Formula; Symmetry; Method; Unit cell volume (hexagonal axes) [Å³]; Number of atoms in the cell
Fe5SiO8; R3m; r2SCAN+U; 436.0; 42